1. CuNbO<sub>3</sub> (P2<sub>1</sub>/c), 300 K: r²SCAN median free path (heat carriers) 4.1 nm, median speed (heat carriers) 2.7 km/s, median lifetime (heat carriers) 2.2 ps
2. RbHB<sub>2</sub>P<sub>2</sub>O<sub>9</sub> (P2<sub>1</sub>/c), 600 K: r²SCAN median free path (heat carriers) 0.61 nm, median speed (heat carriers) 1.4 km/s, median lifetime (heat carriers) 0.43 ps
3. TiVO<sub>4</sub> (Cm), 300 K: r²SCAN+U median free path (heat carriers) 31 nm, median speed (heat carriers) 3.9 km/s, median lifetime (heat carriers) 6.6 ps
4. SrMnIrO<sub>6</sub> (P312), 600 K: r²SCAN+U median free path (heat carriers) 13 nm, median speed (heat carriers) 2.7 km/s, median lifetime (heat carriers) 5.3 ps
5. LaPdBi (F-43m), at 600 K: r²SCAN+rVV10 median free path (heat carriers) 9.7 nm, median speed (heat carriers) 1.8 km/s, median lifetime (heat carriers) 4.4 ps
6. hexagonal Y2O2S (P-3m1), at 600 K: r²SCAN median free path (heat carriers) 26 nm, median speed (heat carriers) 3.4 km/s, median lifetime (heat carriers) 7.7 ps
7. ordered In<sub>0.75</sub>Al<sub>0.25</sub>N (Cm), 300 K: r²SCAN median free path (heat carriers) 280 nm, median speed (heat carriers) 2.9 km/s, median lifetime (heat carriers) 92 ps
8. MnCrSnO<sub>6</sub> (P4<sub>2</sub>nm), 300 K: r²SCAN+U median free path (heat carriers) 61 nm, median speed (heat carriers) 4.0 km/s, median lifetime (heat carriers) 14 ps
9. MgMn<sub>5</sub>O<sub>8</sub> (I-4m2), 600 K: r²SCAN+U median free path (heat carriers) 33 nm, median speed (heat carriers) 3.4 km/s, median lifetime (heat carriers) 7.0 ps
10. NaLi<sub>2</sub>AsO<sub>4</sub> (Pmn2<sub>1</sub>), 300 K: r²SCAN median free path (heat carriers) 30 nm, median speed (heat carriers) 3.3 km/s, median lifetime (heat carriers) 9.4 ps
11. CaAl<sub>4</sub>Te<sub>7</sub> (Pmn2<sub>1</sub>), 300 K: r²SCAN+rVV10 median free path (heat carriers) 36 nm, median speed (heat carriers) 1.5 km/s, median lifetime (heat carriers) 23 ps
12. Zn2SnSe4 (I-4), at 300 K: r²SCAN+rVV10 median free path (heat carriers) 71 nm, median speed (heat carriers) 1.9 km/s, median lifetime (heat carriers) 35 ps
13. FeU2S5 (C2/c, no. 15), temperature: 300 K: r²SCAN median free path (heat carriers) 39 nm, median speed (heat carriers) 2.2 km/s, median lifetime (heat carriers) 13 ps
14. ZnIr<sub>2</sub>S<sub>4</sub> (Fd-3m), 300 K: r²SCAN median free path (heat carriers) 200 nm, median speed (heat carriers) 2.7 km/s, median lifetime (heat carriers) 76 ps
15. rubidium barium phosphate (Pnma), 300 K: r²SCAN median free path (heat carriers) 9.9 nm, median speed (heat carriers) 2.1 km/s, median lifetime (heat carriers) 4.3 ps
16. LiNdTiO4 (P4/nmm), at 300 K: r²SCAN median free path (heat carriers) 14 nm, median speed (heat carriers) 3.2 km/s, median lifetime (heat carriers) 4.9 ps